Simulation summary

3R-CuRhO2, electron trapped by its own lattice distortion / r²SCAN (remark: no self-trapped carrier was found) / trapping energy: 0.00 eV
CaHfS3 [Pnma], self-trapped hole / r²SCAN (remark: no self-trapped carrier was found) / trapping energy: 0.00 eV
SrBi2O4 [C2/m], electron trapped by its own lattice distortion / r2SCAN+rVV10 / trapping energy: 0.10 eV / energy level below the conduction band minimum: 0.75 eV / distortion energy E_dist: 0.65 eV
C6H6N4O3Pb [P-1], small hole polaron / r2SCAN+rVV10 / trapping energy: 0.55 eV / trap level above the valence band edge: 1.35 eV / distortion energy E_dist: 0.80 eV / activation energy for hopping: 0.21 eV